Task: estimate the r2SCAN+U+rVV10 result for CsCeCo2Cl8 in R-3.
Answer: total magnetic moment per formula unit 7.00 μB

Q: What does r2SCAN+rVV10 give for K2HgTe2 in Ibam?
A: The net magnetic moment is 0.00 μB per formula unit.

Q: What does r2SCAN+D4 give for AuBTe2 in No. 72?
A: The magnetic moment per formula unit is 0.00 μB.

Task: estimate the r2SCAN+rVV10 result for Zr2VTe6 in No. 12 (remark: other calculations of this phase find no net moment).
Answer: total magnetic moment 1.67 μB per formula unit

Q: What does r2SCAN+U give for MnOsO4 in No. 13?
A: The net moment per formula unit is 3.0 μB.

Q: What does r2SCAN give for Ac2Mn2S5 in No. 12?
A: The total magnetization per formula unit is 0.00 μ_B.

Task: estimate the PBEsol result for Zn2Ni12CuAg in Cmmm (remark: another spin order may be lower).
Answer: net moment 4.88 μB/formula unit

Q: What does r2SCAN+rVV10 give for Bi3ScSe6 in No. 11?
A: The total magnetization per formula unit is 0.00 μ_B.